According to G0W0@r²SCAN, orthorhombic lutetium tritelluride (Cmcm) (start: r²SCAN) has a G0W0 hole lifetime at 2 eV of 6.7 fs, an inelastic scattering length of holes at 2 eV in the G0W0 approximation of 3.2 nm and an electron IMFP at 5 eV (G0W0) of 2.0 nm.